DFT results

Crystal; Symmetry; Case; Method; Volume per atom [A^3/atom]
LaMg2As2; #164; +4.5% equibiaxial strain in (0001); mBEEF; 25.1